At the r²SCAN level, Cu1 Ir1 Sc2 (#225) shows a cell volume of 267.5 Å³ and a number of atoms in the cell of 16.

At the PBEsol level, YNi2P2 (I4/mmm) shows a cell volume V of 136.4 Å³, a number of atoms in the cell of 10 and a volume per atom of 13.64 Å³.

According to r²SCAN+rVV10, Ca2H3Br (P-3m1) has a unit cell volume of 88.56 Å³, a number of formula units Z of 1 and a volume per atom of 14.76 Å³.

According to PBE, cesium hexabromobismuthate(III) (#167) has a cell volume (hexagonal axes) of 2903 Å³ and a number of formula units Z of 6.